First-principles data

With SOGGA11, we obtain for Na<sub>2</sub>AcBiSe<sub>4</sub> (space group P2/m, no. 10) a lowest optical phonon at the zone centre (negative if imaginary) of 41.30 cm⁻¹. Calculations on GeHf<sub>2</sub>N (space group P6<sub>3</sub>/mmc) (+1.2% isotropic strain within the (0001) plane) with HSE06 yield a lowest optical phonon at the zone centre (negative if imaginary) of 65.10 cm⁻¹. With PBEsol0, we obtain for CuAlBr4 (space group I-4) (on the lattice of CuAlCl4) a lowest optical phonon at the zone centre (negative if imaginary) of 58.96 cm⁻¹. With SevenNet-l3i5 (machine-learned potential), we obtain for Ag<sub>2</sub>CdS<sub>2</sub>Se<sub>2</sub>Sn (space group Fmm2) a lowest optical phonon at the zone centre (negative if imaginary) of 34.19 cm⁻¹.